Calculated properties

compound; symmetry; case; theory; remark; result
monoclinic C3H11AlOSi; C2/c; electron transport; HSE06 + spin-orbit coupling; -; "Seebeck coefficient (1e+18 cm⁻³ doping, 600 K) -600 μV K⁻¹; Seebeck coefficient (1e+19 cm⁻³ doping, 600 K) -402 μV K⁻¹; Seebeck coefficient (1e+20 cm⁻³ doping, 600 K) -212 μV K⁻¹; Seebeck coefficient (1e+21 cm⁻³ doping, 600 K) -48 μV K⁻¹"
rhombohedral Li2BaMg2Ge2; R-3m; electron transport; r2SCAN + spin-orbit coupling; The undoped crystal's own electrons and holes change the coefficient by 10 μV/K or more up to 10²⁰ per cm³ at 300 K, up to 10²⁰ at 600 K and up to 10²⁰ at 900 K, and the second set's often at heavier doping and lower temperature too. Those values hang on the overlap, and on giving electrons and holes the same relaxation time. r2SCAN can close a real gap. HSE06 gives these bands no gap; "Seebeck coefficient (1e+18 cm⁻³ doping, 600 K) -37 μV K⁻¹; Seebeck coefficient (1e+19 cm⁻³ doping, 600 K) -41 μV K⁻¹; Seebeck coefficient (1e+20 cm⁻³ doping, 600 K) -71 μV K⁻¹; Seebeck coefficient (1e+21 cm⁻³ doping, 600 K) -57 μV K⁻¹"
zinc-blende HgTe; -; hole carriers; HSE06 + spin-orbit coupling; -; "Seebeck coefficient (1e+18 cm⁻³ doping, 600 K) -44 μV K⁻¹; Seebeck coefficient (1e+19 cm⁻³ doping, 600 K) 75 μV K⁻¹; Seebeck coefficient (1e+20 cm⁻³ doping, 600 K) 136 μV K⁻¹; Seebeck coefficient (1e+21 cm⁻³ doping, 600 K) 52 μV K⁻¹"
trigonal Sb4SiTe7; P-3m1; hole carriers; r2SCAN + spin-orbit coupling; The undoped crystal's own electrons and holes change the coefficient by 10 μV/K or more up to 10¹⁸ per cm³ at 300 K, up to 10¹⁹ at 600 K and up to 10²⁰ at 900 K, and the second set's often at heavier doping and lower temperature too. Those values hang on the gap, and on giving electrons and holes the same relaxation time. r2SCAN usually makes a gap too narrow. HSE06 gives these bands a gap of 0.08 eV; "Seebeck coefficient (1e+19 cm⁻³ doping, 600 K) 168 μV K⁻¹; Seebeck coefficient (1e+20 cm⁻³ doping, 600 K) 172 μV K⁻¹"
monoclinic AlTaS4; P2/m; electron transport; r2SCAN + spin-orbit coupling; The undoped crystal's own electrons and holes change the coefficient by 10 μV/K or more up to 10¹⁸ per cm³ at 300 K, up to 10¹⁹ at 600 K and up to 10²⁰ at 900 K, and the second set's often at heavier doping and lower temperature too. Those values hang on the gap, and on giving electrons and holes the same relaxation time. r2SCAN usually makes a gap too narrow. HSE06 gives these bands a gap of 0.55 eV; "Seebeck coefficient (1e+18 cm⁻³ doping, 600 K) -130 μV K⁻¹; Seebeck coefficient (1e+19 cm⁻³ doping, 600 K) -204 μV K⁻¹; Seebeck coefficient (1e+20 cm⁻³ doping, 600 K) -184 μV K⁻¹; Seebeck coefficient (1e+21 cm⁻³ doping, 600 K) -51 μV K⁻¹"
CaAu2F8; I422; holes; r2SCAN + spin-orbit coupling; -; "Seebeck coefficient (1e+18 cm⁻³ doping, 600 K) 844 μV K⁻¹; Seebeck coefficient (1e+19 cm⁻³ doping, 600 K) 646 μV K⁻¹; Seebeck coefficient (1e+20 cm⁻³ doping, 600 K) 448 μV K⁻¹; Seebeck coefficient (1e+21 cm⁻³ doping, 600 K) 251 μV K⁻¹"
SmAgPb; P63mc; electrons; r2SCAN + spin-orbit coupling; The undoped crystal's own electrons and holes change the coefficient by 10 μV/K or more up to 10²¹ per cm³ at 300 K, up to 10²¹ at 600 K and up to 10²¹ at 900 K, and the second set's often at heavier doping and lower temperature too. Those values hang on the overlap, and on giving electrons and holes the same relaxation time. r2SCAN can close a real gap. In the DFT code and without spin-orbit coupling, HSE06 gives these bands no gap; "Seebeck coefficient (1e+18 cm⁻³ doping, 600 K) -29 μV K⁻¹; Seebeck coefficient (1e+19 cm⁻³ doping, 600 K) -30 μV K⁻¹; Seebeck coefficient (1e+20 cm⁻³ doping, 600 K) -32 μV K⁻¹; Seebeck coefficient (1e+21 cm⁻³ doping, 600 K) -37 μV K⁻¹"
wurtzite CuH; -; hole carriers; HSE06 + spin-orbit coupling; -; "Seebeck coefficient (1e+18 cm⁻³ doping, 600 K) 639 μV K⁻¹; Seebeck coefficient (1e+19 cm⁻³ doping, 600 K) 442 μV K⁻¹; Seebeck coefficient (1e+20 cm⁻³ doping, 600 K) 253 μV K⁻¹; Seebeck coefficient (1e+21 cm⁻³ doping, 600 K) 104 μV K⁻¹"